DFT results

Task: estimate the r2SCAN+rVV10 result for a RuAl (100)/InSe (0001) [P63/mmc] stack (remark: this method failed a lab check: work of separation).
Answer: work of separation W_sep 1.85 J/m²

Q: What does r2SCAN+rVV10 give for P42/nmc HfO2(101) on C2/m HgCdO2(100)?
A: The work of separation W_sep is 1.72 J/m², the minimum atom–atom distance between film and substrate is 2.13 Å and the interface dipole barrier is 0.88 eV.

Task: estimate the r2SCAN+rVV10 result for Fm-3m ScAs(100) on P21/m Bi2In4S9(001) (remark: this method failed a lab check: work of separation).
Answer: work of separation W_sep 0.92 J/m²

Task: estimate the r2SCAN+rVV10 result for an IrF3 (10-14)/Sr3SiO (100) stack.
Answer: work of separation W_sep 3.43 J/m² and minimum atom–atom distance between film and substrate 2.23 Å

Q: What does r2SCAN+rVV10 give for P6/mmm NdGa2(0001) on P21 HfZrO4(001) [ferroelectric hafnia (100)] (remark: this method failed a lab check: work of separation)?
A: The work of separation W_sep is 1.96 J/m².

Q: What does r2SCAN+rVV10 give for an AgYTe2 (101)/InP (111)B stack, lattice match 2?
A: The work of separation W_sep is 0.946 J/m², the minimum atom–atom distance between film and substrate is 2.49 Å and the interface dipole barrier is -0.771 eV.

Q: What does r2SCAN+rVV10 give for a Co2MnAl (100)/Sn (110) stack?
A: The work of separation W_sep is 3.08 J/m², the minimum atom–atom distance between film and substrate is 2.46 Å and the work function of the film minus that of the substrate is -0.17 eV.

Q: What does r2SCAN+rVV10 give for a LaCuOS (102)/Sb2S3 (100) stack?
A: The work of separation W_sep is 0.600 J/m², the minimum atom–atom distance between film and substrate is 2.38 Å and the interface dipole barrier is 0.0447 eV.

Task: estimate the r2SCAN+rVV10 result for a SrSb2O6 (10-11)/rhombohedral Al2O3 (01-12) stack.
Answer: work of separation W_sep 1.69 J/m², minimum atom–atom distance between film and substrate 1.80 Å and interface dipole barrier 0.233 eV

Q: What does r2SCAN+rVV10 give for an ErSb (100)/InGaP2 (100) [zincblende (110)] stack (remark: this method failed a lab check: work of separation)?
A: The work of separation W_sep is 0.68 J/m².

Task: estimate the r2SCAN+rVV10 result for the interface between Co (0001) and Ti-ended 211 MAX-type Ti2AlC (0001) (remark: this method failed its lab check).
Answer: work of separation W_sep 4.45 J/m², effective work of adhesion min(W_sep, 2γ_metal) 4.45 J/m² and Young's contact angle 42 °

Q: What does r2SCAN+rVV10 give for a PrMg2 (111)/VB2 (10-11) stack?
A: The work of separation W_sep is 2.66 J/m², the minimum atom–atom distance between film and substrate is 2.35 Å and the work function of the film minus that of the substrate is -1.47 eV.

Q: What does r2SCAN+rVV10 give for a HoRh (100)/cubic TaN (100) stack?
A: The work of separation W_sep is 2.94 J/m², the minimum atom–atom distance between film and substrate is 2.13 Å and the work function of the film minus that of the substrate is 1.01 eV.

Task: estimate the r2SCAN+rVV10 result for a LaSb (100)/Ag2ZnSiS4 (010) stack (remark: this method failed a lab check: work of separation).
Answer: work of separation W_sep 0.70 J/m²

Task: estimate the r2SCAN+rVV10 result for Im-3m Mo(100) on Pnma SrIn2O4(001) (remark: this method failed a lab check: work of separation).
Answer: work of separation W_sep 2.35 J/m²

Q: What does r2SCAN+rVV10 give for the interface between Au (111) and TaN-ended ε-Fe2N-type Ta2N (11−21)?
A: The work of separation W_sep is 3.08 J/m² and the interface distance d_int is 2.26 Å.

Q: What does r2SCAN+rVV10 give for the NaTaCl6 homobilayer?
A: The ideal work of separation is 0.219 J/m², the shear stiffness Ks is 15.0 GPa/nm and the interlayer distance between facing atomic planes is 0.130 Å.

Q: What does r2SCAN+rVV10 give for a Na (100)/BaMoO3 (100) stack?
A: The work of separation W_sep is 1.40 J/m², the minimum atom–atom distance between film and substrate is 2.48 Å and the work function of the film minus that of the substrate is -0.590 eV.

Task: estimate the r2SCAN+rVV10 result for Pm-3m ThTe(100) on I4/mcm RbN3(001) (remark: this method failed a lab check: work of separation).
Answer: work of separation W_sep 2.36 J/m²

Task: estimate the r2SCAN+rVV10 result for a Hf3Ge (110)/NdNbO4 (010) stack (remark: this method failed a lab check: work of separation).
Answer: work of separation W_sep 2.40 J/m²

Task: estimate the r2SCAN+rVV10 result for Au(111) on La2SiO5(100) (X1 oxyorthosilicate structure) (remark: this method failed a lab check: a work of adhesion's change between two substrates).
Answer: work of separation W_sep 0.79 J/m², effective work of adhesion min(W_sep, 2γ_metal) 0.79 J/m² and Young's contact angle 111 °

Q: What does r2SCAN+rVV10 give for an As2O5 (100)/ZnTe (100) stack?
A: The work of separation W_sep is 1.43 J/m², the minimum atom–atom distance between film and substrate is 1.93 Å and the interface dipole barrier is 1.12 eV.

Q: What does r2SCAN+rVV10 give for I41/amd Sn(100) on P-31m Ta2N(11-2-1)?
A: The work of separation W_sep is 2.38 J/m², the minimum atom–atom distance between film and substrate is 2.77 Å and the work function of the film minus that of the substrate is -0.27 eV.

Task: estimate the r2SCAN+rVV10 result for P-3m1 Ge2Sb2Te5(0001) on Pa-3 SrN2O6(111).
Answer: work of separation W_sep 0.17 J/m², minimum atom–atom distance between film and substrate 3.30 Å and interface dipole barrier -0.42 eV